First-principles data

hybrid DFT (HSE06) run on YHf2N3 in P-3m1, trigonal finished: lowest optical phonon at the zone centre (negative if imaginary) = 104.4 cm⁻¹
HISS run on rhombohedral Ba2BiSbO6, in the unit cell of Sr2BiSbO6 finished: lowest optical phonon at the zone centre (negative if imaginary) = 57.37 cm⁻¹
DFT-LDA run on Ca3NF3 in Pm-3m, cubic finished: lowest optical phonon at the zone centre (negative if imaginary) = 140.9 cm⁻¹, mean electronic relative permittivity = 3.537, long-wavelength refractive index (mean over directions) = 1.881, birefringence (extraordinary less ordinary index) = 0.000
MACE-MPA-0 (machine-learned potential) run on AuIrO2 in P63/mmc, on the lattice of AuAlO2 finished: lowest optical phonon at the zone centre (negative if imaginary) = 26.17 cm⁻¹
MACE-MPA-0+D3(BJ) (machine-learned potential) run on CdZn3O4 in P-4m2 finished: lowest optical phonon at the zone centre (negative if imaginary) = 63.77 cm⁻¹
DFT (PBEsol) run on Al2Se3 (dialuminum triselenide) in Cc, monoclinic, (001) plane strained biaxially by -1% finished: lowest optical phonon at the zone centre (negative if imaginary) = 48.53 cm⁻¹, mean electronic relative permittivity = 6.449, long-wavelength refractive index (mean over directions) = 2.540
vdW-DF-cx run on SO2Cl2 (sulfuryl dichloride) in Fdd2, orthorhombic, external pressure of 6 GPa finished: lowest optical phonon at the zone centre (negative if imaginary) = -78.12 cm⁻¹
PET-OMat-S (machine-learned potential) run on Mg2Cu3Ge in R-3m, rhombohedral finished: lowest optical phonon at the zone centre (negative if imaginary) = 85.72 cm⁻¹
BEEF-vdW run on ZrTe2 in R-3m finished: lowest optical phonon at the zone centre (negative if imaginary) = 94.07 cm⁻¹
SOGGA run on thiogallate-type cadmium aluminum selenide, in the unit cell of MgAl2Se4 finished: lowest optical phonon at the zone centre (negative if imaginary) = 64.27 cm⁻¹, mean electronic relative permittivity = 6.663, long-wavelength refractive index (mean over directions) = 2.581, birefringence (extraordinary less ordinary index) = -0.027
DFT (PBEsol) run on NbZr2 in P6/mmm, on the lattice of HfZr2 finished: lowest optical phonon at the zone centre (negative if imaginary) = -67.13 cm⁻¹
CHGNet 0.3.0 (machine-learned potential) run on MnAlF5 in Immm, orthorhombic finished: lowest optical phonon at the zone centre (negative if imaginary) = -51.17 cm⁻¹